Calculated properties

When the (101) surface of Sc4Zn (I4/mmm) (12.7 Å film) is calculated with HSE12, the electron work function is 3.04 eV.
We ran HSE06 on BaHf(PO4)2 (#147) and found that its computed E_g (direct) is 6.99 eV, its computed SOC-corrected band gap is 6.89 eV and its computed smallest same-k valence-to-conduction gap with SOC is 6.92 eV.
When Ti2Pt3Ga (#10) is calculated with r²SCAN, the magnetic moment is 0.00 Bohr magnetons per atom.
We ran r2SCAN+rVV10 on amorphous Si78La22 oxynitride with 47% N (remark: a learned potential made the glass; this method failed its lab check; its conductivities tend to be low) and found that its κ_AF at 100 K is 0.343 W m⁻¹ K⁻¹, its κ_AF at 150 K is 0.511 W m⁻¹ K⁻¹, its κ_AF at 200 K is 0.638 W m⁻¹ K⁻¹, its κ_AF at 250 K is 0.734 W m⁻¹ K⁻¹, its κ_AF at 400 K is 0.905 W m⁻¹ K⁻¹ and its κ_AF at 500 K is 0.965 W m⁻¹ K⁻¹.